MACE-MPA-0 (machine-learned potential) predicts that CuZnPb2O6 in R3 has a volume of the unit cell (hexagonal axes) of 376.2 Å³ and a number of formula units Z of 3.
r²SCAN+rVV10 predicts that LaWN3 in R3c has a volume of the unit cell (hexagonal axes) of 385.5 Å³ and a number of formula units Z of 6.